First-principles data

Q: What does r2SCAN+rVV10 give for Cs3Cu3As2 [R-3m]?
A: The energy above the hull (EAH) is 12 meV/atom, the E_coh per atom is 2.98 eV/atom and the mass density is 5.21 g/cc.

Task: estimate the r2SCAN result for triclinic Ag8AlSn2 [P-1, triclinic].
Answer: 5p orbital population per Sn atom (occupied states) 3.1 and occupied Sn 5p band center relative to the Fermi level -3.57 eV

Q: What does r2SCAN+U give for orthorhombic Sr4Fe4O11 [Pnnm, orthorhombic]?
A: The hole effective mass along c is 0.85 m_e, the hole mass along the a-axis is 1.5 m_e and the hole effective mass along [010] is 1.8 m_e.

Q: What does HSE06+D3(BJ) give for HfVSe2Te2 [Cm] (remark: doubtful)?
A: The D(E) averaged from about 0.2 eV below to about 0.2 eV above EF is 0.282 states/eV per atom.

Task: estimate the r2SCAN result for orthorhombic Y3MnB7 [Cmcm, orthorhombic].
Answer: Vzz at the Mn nucleus 5.42 ×10²¹ V/m², Mn-site field-gradient asymmetry parameter 0.09, absolute value of eQV_zz/h at the manganese nucleus 43.2 MHz and highest nuclear quadrupole resonance frequency of manganese 12.9 MHz

Task: estimate the r2SCAN+rVV10 result for orthorhombic NaAgSnCl4 [Imma, orthorhombic].
Answer: mean energy of the filled chlorine 3p states measured from the valence band edge -2.88 eV

Q: What does r2SCAN give for orthorhombic FrCuGaF6 [Imma, orthorhombic]?
A: The net spin moment is 0.00 Bohr magnetons per atom.

Task: estimate the r2SCAN result for V2Ag3Sb4 [P63/mmc].
Answer: net spin moment μS from a spin-orbit calculation 0.09 μB per formula unit

Q: What does r2SCAN give for rhombohedral Ta2Nb3Mn [R-3m, rhombohedral] (remark: without LO-TO splitting)?
A: The top zone-centre optical mode is 360 cm-1.

Q: What does r2SCAN give for monoclinic Rb2Co2NpS4 [C2/m, monoclinic]?
A: The 4p orbital population per Rb atom (occupied states) is 6.0, the occupied Rb 4p band center relative to the Fermi level is -12.14 eV, the 3d orbital population per Co atom (occupied states) is 7.6, the occupied Co 3d band center relative to the Fermi level is -2.47 eV, the 6d orbital population per Np atom (occupied states) is 2.2 and the 5f orbital population per Np atom (occupied states) is 4.1.

Task: estimate the r2SCAN result for hexagonal Sc2S [P63/mmc, hexagonal].
Answer: Bader partial charge averaged over Sc sites 0.77 e and Bader partial charge averaged over S sites -1.54 e

Q: What does HSE06 give for rhombohedral Tl3ZrSb3S8 [R-3m, rhombohedral]?
A: The calculated minimum direct energy gap is 0.89 eV, the calculated E_gap with SO coupling is 0.72 eV and the calculated min. direct gap (incl. SOC) is 0.73 eV.

Task: estimate the r2SCAN result for tetragonal MoCo3Ga2 [P4/mmm, tetragonal].
Answer: formation enthalpy -0.10 eV/atom

Task: estimate the r2SCAN+U result for mullite-type YMn2O5.
Answer: u_rms(O) along a at 298 K 0.077 Å, r.m.s. amplitude of vibration of oxygen parallel to the b axis at 298 K 0.071 Å and square root of the c-axis mean-square displacement (MSD) of O at 298 K 0.065 Å

Task: estimate the r2SCAN result for Mg2RuGa3 [R-3m].
Answer: shear elastic modulus 62.7 GPa, Young's modulus 157 GPa, Poisson's ratio 0.25, mass density 6.06 g/cc, bulk modulus under hydrostatic loading 103 GPa and elastic anisotropy (universal index) 0.61

Q: What does r2SCAN give for TaO(AsO4) [P212121]?
A: The mass density is 5.23 g/cc, the formation energy ΔEcp relative to the most competing phases is -56 meV/atom and the E_coh per atom is 5.80 eV/atom.